Calculated properties

Crystal & Symmetry & Functional & Remark & Result \\
\hline
In2AlAs2Sb & No. 8 & PBEsol & doubtful: it relaxed to a cell whose proportions differ from the given one's by over 8% & volume of the unit cell 338.2 Å³; number of formula units Z 2 \\
C2H4N2Se2 & No. 14 & rVV10 & - & volume of the unit cell (Z = 2) 270.4 Å³ \\
LaBO3 & No. 62 & r²SCAN & - & volume of the unit cell (Z = 4) 247.6 Å³ \\
Cr7Ge & Pm-3 & r²SCAN & - & volume of the unit cell (8 atoms) 92.54 Å³ \\
Na2LiRhCl6 & R3 & r²SCAN+rVV10+SOC & - & volume of the unit cell (hexagonal axes, Z = 3) 683.2 Å³ \\
Hf2Ti2NbN5 & No. 44 & SevenNet-0 (machine-learned potential) & - & volume of the unit cell 216.4 Å³; number of formula units Z 2 \\
NbPt2 & No. 71 & rMS-RPBEl & - & volume of the unit cell 93.58 Å³; number of atoms in the cell 6 \\
RuCu3Al & No. 107 & PBEsol & - & volume of the unit cell (Z = 2) 122.5 Å³ \\
Li4GeCO6 & No. 5 & r²SCAN & - & volume of the unit cell 234.3 Å³; number of formula units Z 2 \\
C16H2Br2F10N4 & No. 2 & rVV10 & - & volume of the unit cell 411.4 Å³; number of formula units Z 1 \\
RbGaBr4 & No. 62 & r²SCAN+rVV10 & - & volume of the unit cell 837.1 Å³; number of formula units Z 4 \\
InBP2 & No. 160 & LDA & - & volume of the unit cell (hexagonal axes) 210.6 Å³; number of formula units Z 3 \\
CuPt-type PtAg & - & PBEsol & - & volume of the unit cell (hexagonal axes) 93.48 Å³; number of formula units Z 3 \\
Ac2La4O8IBr & No. 139 & r²SCAN & - & volume of the unit cell (32 atoms) 681.6 Å³; volume per atom 21.30 Å³ \\
EuNiPH & No. 129 & r²SCAN & - & volume of the unit cell 118.2 Å³; number of atoms in the cell 8; volume per atom 14.77 Å³ \\
Ti2SiGeO8 & I-4m2 & r²SCAN-L & - & volume of the unit cell 243.8 Å³; number of atoms in the cell 24; volume per atom 10.16 Å³ \\
ZnSbTe2Cl & No. 12 & PBEsol & - & volume of the unit cell 549.3 Å³; number of atoms in the cell 20; volume per atom 27.47 Å³ \\
Ba2NH & No. 166 & PET-OMat-S (machine-learned potential) & - & volume of the unit cell (hexagonal axes, 12 atoms) 296.8 Å³ \\
CdZn2Se3 & No. 156 & PBE & - & volume of the unit cell (Z = 1) 152.9 Å³ \\
Zn3NCl2I & No. 6 & rVV10 & - & volume of the unit cell (7 atoms) 155.0 Å³ \\
Hf4PdAg & No. 123 & r²SCAN & - & volume of the unit cell (6 atoms) 119.2 Å³ \\
As2Te3 & No. 12 & r²SCAN+D3(BJ) & - & volume of the unit cell 282.3 Å³; number of formula units Z 2; volume per atom 28.23 Å³ \\
rhombohedral HoOF & - & vdW-DF3-opt2 & - & volume of the unit cell (hexagonal axes) 231.3 Å³; number of atoms in the cell 18 \\
RhSn & No. 194 & SG4 & - & volume of the unit cell 74.89 Å³; number of formula units Z 2 \\
orthorhombic PbBr2 & - & r²SCAN-L & - & volume of the unit cell 377.0 Å³; number of formula units Z 4 \\
ferroelectric LiTaO3 & No. 161 & PET-OMAD-S (machine-learned potential) & - & volume of the unit cell (hexagonal axes, 30 atoms) 314.8 Å³ \\
Au4Pd4Ge & No. 139 & OFR2 & - & volume of the unit cell 286.1 Å³; number of atoms in the cell 18; volume per atom 15.89 Å³ \\
orthorhombic perovskite SrZrO3 & No. 62 & SevenNet-l3i5 (machine-learned potential) & - & volume of the unit cell (20 atoms) 286.7 Å³; volume per atom 14.33 Å³ \\
zircon-type LuPO4 & No. 141 & r²SCAN & - & volume of the unit cell (24 atoms) 275.6 Å³ \\
CsKH2F4 & I422 & PET-MAD-S 1.6 (machine-learned potential) & - & volume of the unit cell (16 atoms) 258.7 Å³; volume per atom 16.17 Å³ \\
K2ZnSi & No. 63 & r²SCAN & - & volume of the unit cell 488.2 Å³; number of atoms in the cell 16 \\
In2Al2NAs3 & No. 25 & GFN1-xTB (tight binding) & doubtful: it relaxed to a cell whose proportions differ from the given one's by over 8% & volume of the unit cell 162.4 Å³; number of atoms in the cell 8; volume per atom 20.30 Å³ \\